Formula & Symmetry & Method & Remark & Result \\
\hline
Mo2Ru5Cu & Amm2 & PET-OMAD-S (machine-learned potential) & - & unit cell volume (Z = 2) 216.8 Å³ \\
tetragonal scheelite BiVO4 & - & r²SCAN & - & unit cell volume 304.8 Å³; number of atoms in the cell 24 \\
MgZr3P & Pm-3m & MS-PBEl & - & unit cell volume (Z = 1) 118.5 Å³; volume per atom 23.70 Å³ \\
Ca7ZnIn16O32 & P-43m & r2SCANh & - & unit cell volume (Z = 1) 781.2 Å³ \\
HfZrO4 & Pc & r²SCAN & - & unit cell volume (12 atoms) 135.1 Å³ \\
Li2(NH3)Te & P3m1 & vdW-DF3-opt2 & - & unit cell volume 112.3 Å³; number of atoms in the cell 7 \\
Nb3Fe2Pd & P4/mmm & HSE & doubtful & unit cell volume 94.04 Å³; number of atoms in the cell 6 \\
In2AlN3 & I-4m2 & LDA & - & unit cell volume 160.8 Å³; number of atoms in the cell 12 \\
Sc2Bi & P4/nmm & r²SCAN & - & unit cell volume (6 atoms) 147.4 Å³ \\
RbCuF5 & P4/mmm & r²SCAN & - & unit cell volume 114.9 Å³; number of formula units Z 1 \\
NaLiSn2F6 & R3 & HSE & - & unit cell volume (hexagonal axes) 493.3 Å³; number of atoms in the cell 30 \\
Se & R-3 & PBEsol+D3(BJ) & - & unit cell volume (hexagonal axes) 405.9 Å³; number of atoms in the cell 18 \\
Cs2ScCoBr6 & P-3m1 & r²SCAN & - & unit cell volume (10 atoms) 319.9 Å³ \\
AgPt3AlGa & Pmc21 & SevenNet-l3i5 (machine-learned potential) & - & unit cell volume 187.3 Å³; number of formula units Z 2 \\
SrIn2SnBi2 & Pmc21 & r2SCAN+rVV10 & - & unit cell volume 388.9 Å³; number of formula units Z 2 \\
SnOS & P213 & GGA-PBE & doubtful & unit cell volume (Z = 4) 195.8 Å³ \\
Pb2IrO4 & P42/mbc & r²SCAN & - & unit cell volume (Z = 4) 464.8 Å³ \\
TiRh2Cu & Fm-3m & r2SCAN+rVV10 & - & unit cell volume 214.7 Å³; number of formula units Z 4; volume per atom 13.42 Å³ \\
HgSO4 & Cmcm & r2SCANh & - & unit cell volume 329.3 Å³; number of atoms in the cell 24 \\
In3GaN2As2 & P-4m2 & GGA-PBEsol & - & unit cell volume 318.0 Å³; number of atoms in the cell 16 \\
PbCd3S4 & Cm & HSE & - & unit cell volume 423.8 Å³; number of atoms in the cell 16 \\
rhombohedral LaAlO3 & R-3c & MS1 & - & unit cell volume (hexagonal axes, 30 atoms) 328.9 Å³; volume per atom 10.96 Å³ \\
CoNiB & Fmmm & GGA-PBEsol & - & unit cell volume 201.3 Å³; number of formula units Z 8 \\
ordered HfCuSn0.5Si0.5As & P-4m2 & mBEEF & - & unit cell volume 131.5 Å³; number of atoms in the cell 8 \\